Zr2NiPdAg2In2 in P-4m2 was studied in DFT (r2SCAN), where its spectral position of the reflectivity minimum equals 420 nm and its reflectance at the local minimum of the reflection spectrum equals 41 %. Within GFN1-xTB (tight binding), Ge<sub>4</sub>SiC<sub>5</sub> in Cm, #8 (+1.5% uniaxial strain parallel to [010]) is found to have a V/N of 12.6 Å³ per atom. Within r2SCAN+rVV10, BaCeAgSeS<sub>2</sub> in Cmcm, #63 is found to have a m<sub>h</sub>* along a of 48 m₀. Within DFT (PBEsol), Rb<sub>2</sub>CaF<sub>4</sub> in I4/mmm, #139 is found to have a ΔH<sub>f</sub> of -3.23 eV per atom.